Simulation summary

r2SCAN run on La3ScAl8 (P3m1) finished: La 5d partial density of states at the Fermi level per eV per La atom = 0.86, La 4f partial density of states at the Fermi level per eV per La atom = 0.10, Sc 3d partial density of states at the Fermi level per eV per Sc atom = 1.30, Al 3p partial density of states at the Fermi level per eV per Al atom = 0.33
r2SCAN run on Hf4GeC3 (P6_3/mmc) finished: Hf 5d partial density of states at the Fermi level per eV per Hf atom = 0.33, Ge 4s partial density of states at the Fermi level per eV per Ge atom = 0.015, Ge 4p partial density of states at the Fermi level per eV per Ge atom = 0.22, C 2p partial density of states at the Fermi level per eV per C atom = 0.077
r2SCAN run on Ba3Rh7Zn2 (R-3m) finished: Ba 5d partial density of states at the Fermi level per eV per Ba atom = 0.17, Rh 4d partial density of states at the Fermi level per eV per Rh atom = 1.18, Zn 3d partial density of states at the Fermi level per eV per Zn atom = 0.024
r2SCAN run on MgRh2Ga (Fm-3m) finished: Rh 4d partial density of states at the Fermi level per eV per Rh atom = 0.38, Ga 4s partial density of states at the Fermi level per eV per Ga atom = 0.040, Ga 4p partial density of states at the Fermi level per eV per Ga atom = 0.18